First-principles data

With HSE06, we obtain for Fe3O5 (P-1) a HSE06 band gap of 0.76 eV.
With HSE06, we obtain for orthorhombic RuMoBr6 (Pmm2, no. 25) a HSE06 band gap of 1.22 eV.
With HSE06, we obtain for rhombohedral KFe3O5 (R32, no. 155) a HSE06 band gap of 3.36 eV.
Calculations on cubic Ni7O8 (Fm-3m, no. 225) with HSE06 yield a HSE06 band gap of 2.45 eV.